Crystal; Space group; Functional; Remark; Magnetic moment [μB/formula unit]
orthorhombic CrSnO4; Cmmm; HSE; -; 2.00
NaAu3Ga4S8; P1; r²SCANh; -; 0.00
NaBiMoO6; R3; r²SCAN+U; -; 0.00
MgTi3Fe4; R-3m; PBEsol+SOC; another spin order may be lower; 1.70
tetragonal Cd2FeSiO5; P4/nmm; PBE+U; another spin order may be lower; 4.00
hexagonal Ba6CaI2F12; P-6; r²SCAN; -; 0.00
Th2SnPo; P-6m2; r²SCAN; -; 0.00
IrNi4; Immm; TASK; another spin order may be lower; 3.73
rhombohedral Yb5Te4S; R-3m; r²SCAN+rVV10; -; 0.00
rhombohedral Y2MgNi9; R3m; r²SCAN; -; 2.56
MnCoPd3Pt3; Pmm2; RPBE; another spin order may be lower; 7.96
rhombohedral Tl3Sc3PaS8; R-3m; r²SCAN+rVV10; -; 0.00
orthorhombic RaAcPt2; Pmn2_1; r²SCAN; -; 0.00
tetragonal Cs4Sb2IBr2Cl9; I-4m2; r²SCAN; -; 0.00
tetragonal LaGa6; P4/nbm; r²SCAN; -; 0.00
LaBi3O4Br4; Amm2; r²SCAN+rVV10; -; 0.00
triclinic Rh4Pt6Ni2CuAu3; P1; HISS; "doubtful; another spin order may be lower"; 9.8
monoclinic Ca4Ir2Co2AlGa; C2; r²SCAN; another spin order may be lower; 2.40
tetragonal Ba8Ti6O19(O2); P4/nmm; r²SCAN+U+rVV10; -; 0.00
BaSrCeO4; Pnma; r²SCAN; -; 0.00
Hf3Ni4Os3B2; R3m; r²SCAN; -; 0.00
tetragonal Ti3Pd2Zn; P4mm; MGGAC; -; 0.95
columbite-type NiV2O6; Pbcn; HSE; -; 2.00
SnGe2Sb3; C2/m; optB86b-vdW; -; 0.00